Computed values

Q: What does r²SCAN+U give for PbVF5 in I4/m?
A: The energy above hull is 17 meV/atom, the density is 5.87 g/cm³ and the formation energy with spin-orbit coupling is -2.870 eV/atom.

Task: estimate the r²SCAN+rVV10 result for Tl2HCl3 in P-1.
Answer: energy above hull 40 meV/atom, cohesive energy 2.81 eV/atom, density 5.13 g/cm³ and formation energy with spin-orbit coupling -0.925 eV/atom

Task: estimate the r²SCAN+rVV10 result for Bi2TlRb3Se6 in C2/m.
Answer: energy above hull 42 meV/atom, cohesive energy 3.02 eV/atom, density 6.01 g/cm³ and formation energy with spin-orbit coupling -0.784 eV/atom

Task: estimate the r²SCAN+rVV10 result for C2H8B2F6LiNO in Cmcm.
Answer: energy above hull 86 meV/atom, cohesive energy 4.52 eV/atom and density 1.80 g/cm³